DFT-r2SCAN predicts that CoPt3Cu2 in Cmmm has a total magnetic moment of 0.00 μB per formula unit.

DFT-r2SCAN predicts that tetragonal CdMgTe₂ in P-4m2, no. 115 has a total spin moment per formula unit of 0.00 μB.

DFT-PBEsol gives Ir7Fe2 in P-31m (remark: not the ground state) a total spin moment per formula unit of 4.07 μB.

HLE17 gives rhombohedral CoF₆Ga in R-3, no. 148 (remark: another spin order may be lower) a magnetic moment per formula unit of 4.0 μB.

r2SCAN+rVV10 gives Sb2O3 in P21/m a net moment of 0.00 μB per formula unit.

r2SCAN+rVV10 gives weberite-type La₃O₇Ta a net magnetic moment of 0.00 μB per formula unit.

SCAN predicts that L10 FePt in P4/mmm, no. 123 has a total magnetic moment of 3.54 μB/formula unit.

DFT-HSE06 gives chalcopyrite AlLiTe₂ a net moment of 0.00 μB/formula unit.

DFT-r2SCAN gives monoclinic AlF₄Na in P2₁/m, no. 11 a net moment of 0.00 μB/formula unit.

r2SCAN+U+rVV10 predicts that tetragonal F₆K₂NiV in P4/mmm, no. 123 has a magnetic moment of 0.00 μB/formula unit.

r2SCAN+rVV10 predicts that tetragonal CeIn₆PbPt₂ in I4/mmm, no. 139 (remark: the magnetic order is undecided) has a magnetic moment of 0.00 μB/formula unit.

r2SCAN+rVV10 gives monoclinic Au₃MoP₂ in Cm, no. 8 a magnetic moment of 0.00 μB per formula unit.

DFT-PBEsol predicts that trigonal Ag₂CoIn₂Pd in P3m1, no. 156 (remark: another spin order may be lower) has a magnetic moment per formula unit of 1.09 μB.

r2SCAN+U gives trigonal F₆Mn₂V in P312, no. 149 a total magnetic moment of 3.00 μB/formula unit.

DFT-r2SCAN gives orthorhombic O₄VW in Cmmm, no. 65 a magnetic moment of 2.23 μB per formula unit.

DFT-PBEsol gives K6MnCl8 in Fm-3m (remark: another spin order may be lower) a magnetic moment per formula unit of 5.00 μB.